Simulation summary

Task: estimate the r²SCAN result for Sc5HfTi2N8 (C2/m).
Answer: lowest plasma energy ħω_p over all polarisations 5.23 eV, ratio of the second-largest to the largest principal plasma energy 1, total solar absorptance of a smooth, flat surface 49 %, −Re(ε)/Im(ε) at a wavelength of 555 nm 0.00 and reflectance (555 nm) 11 %

Q: What does r2SCAN+rVV10 give for NaSc3S4 (R-3m)?
A: The lowest plasma energy ħω_p over all polarisations is 1.12 eV, the ratio of the second-largest to the largest principal plasma energy is 1, the total solar absorptance of a smooth, flat surface is 51 %, the visible light transmittance of a film 10 nm thick is 89 %, the −Re(ε)/Im(ε) at a wavelength of 633 nm is 0.21 and the reflectance (633 nm) is 24 %.

Q: What does r²SCAN give for KTe2 (I4/mmm)?
A: The lowest plasma energy ħω_p over all polarisations is 0.45 eV, the ratio of the second-largest to the largest principal plasma energy is 1, the total solar absorptance of a smooth, flat surface is 32 %, the visible light transmittance of a film 10 nm thick is 79 %, the −Re(ε)/Im(ε) at a wavelength of 633 nm is 11.55 and the reflectance (633 nm) is 68 %.

Task: estimate the r²SCAN result for cubic K12WO6 (Im-3m, #229).
Answer: lowest plasma energy ħω_p over all polarisations 1.39 eV, ratio of the second-largest to the largest principal plasma energy 1, total solar absorptance of a smooth, flat surface 70 %, visible light transmittance of a film 10 nm thick 89 %, −Re(ε)/Im(ε) at a wavelength of 633 nm 0.00 and reflectance (633 nm) 14 %